First-principles data

Within PBE, trigonal BeS$_{2}$Zn (No. 156) is found to have a formation energy per atom of -0.89 eV atom⁻¹.